DFT results

- HfZrON₂ (I4mm, #107): r²SCAN Cv (T = 50 K) 16.0 J/(mol K), Cv (T = 100 K) 41.0 J/(mol K), Cv (T = 200 K) 74.5 J/(mol K), Cv (T = 298 K) 93.0 J/(mol K), Cv (T = 600 K) 114.5 J/(mol K), Cv (T = 1000 K) 120.5 J/(mol K)
- Sc₂GeTe (P6₃/mmc, #194): r²SCAN energy above the convex hull 0.0 meV/atom, cohesive energy 4.76 eV per atom, N(EF) 0.15 per eV per atom, unenhanced Sommerfeld coefficient γ 1.40 mJ/(mol K²), ρ 5.14 g cm⁻³, formation energy with SOC -1.200 eV per atom
- hcp Ca (P6₃/mmc, #194): LDA softest optical mode frequency at q = 0 (negative if unstable) 70.11 cm-1, isotropically averaged linear thermal expansion coefficient (TEC) at 300 K 18.45 ppm/°C, linear thermal expansion coefficient perpendicular to the c axis at 300 K 18.13 ppm/°C, linear thermal expansion coefficient parallel to the c axis at 300 K 19.10 ppm/°C, Grüneisen coefficient at a temperature of 300 K 0.991, Cp (300 K) 25.59 J/(mol K) [observed: Ca (Fm-3m): linear thermal expansion coefficient = 22 10⁻⁶/K (below 300 C), Grüneisen parameter = 1.2, heat capacity = 25.2 J/(mol K) (273 to 373 K, mean over range); Ca (fcc, Fm-3m): linear thermal expansion coefficient = 21.6 10⁻⁶/K; Ca (α, fcc, Fm-3m): linear thermal expansion coefficient = 22.15 10⁻⁶/K (283 K)]
- SrMgNiGa (R3m, #160): r²SCAN energy above the convex hull 113 meV/atom, cohesive energy 2.99 eV per atom, N(EF) 0.51 per eV per atom, unenhanced Sommerfeld coefficient γ 4.76 mJ/(mol K²), ρ 4.29 g cm⁻³
- TaNi₄Al₃ (Im-3m, #229): r2SCAN, quasi-harmonic to first order, at constant pressure, with the electrons' part, if any CP (r²SCAN, T = 300 K) 190.4 J/(mol K)
- InHf₂(PO₄)₃ (R-3c, #167): r²SCAN Cv (T = 50 K) 76 J/(mol K), Cv (T = 100 K) 148 J/(mol K), Cv (T = 200 K) 243 J/(mol K), Cv (T = 298 K) 302 J/(mol K), Cv (T = 600 K) 391 J/(mol K), Cv (T = 1000 K) 425 J/(mol K)
- Ta₅W₆Mo (Immm, #71): r²SCAN energy above the convex hull 34 meV/atom, cohesive energy 7.87 eV per atom, N(EF) 0.53 per eV per atom, unenhanced Sommerfeld coefficient γ 15.1 mJ/(mol K²), ρ 17.53 g cm⁻³, formation energy with SOC -0.097 eV per atom
- Cs₃B₆H₁₂Se₄Br (P6₃mc, #186): r²SCAN Cv (T = 50 K) 138 J/(mol K), Cv (T = 100 K) 203 J/(mol K), Cv (T = 200 K) 283 J/(mol K), Cv (T = 298 K) 351 J/(mol K), Cv (T = 600 K) 476 J/(mol K), Cv (T = 1000 K) 554 J/(mol K)